Simulation summary

Crystal	Space group	System	Theory	Result
MgV2O5	Cmcm	V 2p3/2 core level	r2SCAN+U	BE relative to the VBM 516.86 eV
Sc11Pt4Al9	Cmmm	-	r2SCAN	bulk resistivity times mean free path along the axis where the product is largest 53.2 ×10⁻¹⁶ Ω m²
GeLi4O6Sn	C2	-	r2SCAN	average QTAIM atomic volume of Li 3.0 Å^3; average QTAIM atomic volume of Sn 9.6 Å^3; average QTAIM atomic volume of Ge 6.1 Å^3; average QTAIM atomic volume of O 13.8 Å^3
Cs2S2O3·H2O	C2/m	-	r2SCAN + spin-orbit coupling	spin-orbit-induced spin splitting in the valence band 0.00 meV; linear-in-k valence-band spin-splitting parameter 0.00 eV Å; magnitude of the conduction-band spin splitting 0.00 meV; spin-splitting coefficient α_CB 0.00 eV Å